formula	space group	method	result
Mg$_3$Ag$_2$Ga$_9$	Immm	DFT-r2SCAN	unit cell volume (Z = 2) 505.1 Å³; volume per atom 18.04 Å³
RuCo$_2$Si$_4$	R-3m	SG4	unit cell volume (hexagonal axes, 21 atoms) 271.3 Å³
ZnHfBi	P4/nmm	DFT-HSE06	unit cell volume 134.7 Å³; number of formula units Z 2; volume per atom 22.45 Å³
LiCd$_2$GaSe$_4$	I-42m	DFT-HSE06	unit cell volume (Z = 2) 420.2 Å³
Sr$_2$IrCu	R3m	PET-OMat-S (machine-learned potential)	unit cell volume (hexagonal axes, 12 atoms) 371.8 Å³; volume per atom 30.98 Å³
rock-salt ZnO	-	SCAN+rVV10	unit cell volume 77.33 Å³; number of atoms in the cell 8; volume per atom 9.667 Å³
Zr$_2$PdCu$_3$Al$_2$	P3m1	SOGGA	unit cell volume (Z = 1) 123.4 Å³
VSiP	P4/nmm	DFT-r2SCAN	unit cell volume (6 atoms) 79.26 Å³
HfZrCSe	R3m	DFT-r2SCAN	unit cell volume (hexagonal axes, 12 atoms) 193.8 Å³
Ti$_2$TaP$_2$	P4/mbm	DFT-r2SCAN	unit cell volume 146.2 Å³; number of formula units Z 2
AgRhSe$_2$	R-3m	DFT-r2SCAN	unit cell volume (hexagonal axes, Z = 3) 233.3 Å³; volume per atom 19.44 Å³
Fe$_3$Co$_2$Al	P4/mmm	EAM (force field)	unit cell volume 72.53 Å³; number of atoms in the cell 6; volume per atom 12.09 Å³